{"compound": "tetragonal CaLa2Rh4Sn3", "space_group": "No. 115", "method": "r²SCAN", "elastic constant C11 [GPa]": 118, "elastic constant C12 [GPa]": 93.4, "elastic constant C13 [GPa]": 87.6, "elastic constant C33 [GPa]": 137, "elastic constant C44 [GPa]": 0.5, "elastic constant C66 [GPa]": 44.0}
{"compound": "monoclinic La2GaN3(10-1) surface", "space_group": "No. 15", "system": "terminated by LaGa over LaN2, from the bulk band edges", "method": "r²SCAN", "CBM depth below vacuum [eV]": 1.28}